DFT results

Within DFT-r2SCAN, anatase HfO2 (I41/amd) (at 600 K) is found to have a cubic forces at classical thermal displacements percent of harmonic of 18, a four phonon percent of heat carrying phonons scattering of 14 and a tunnelling percent of conductivity of 6.